- CsRbPdH4 (I-4m2): AM05 cell volume V (Z = 2) 327.6 Å³
- antiperovskite Mg3SbN: DFT (r2SCAN) cell volume V 81.70 Å³, number of formula units Z 1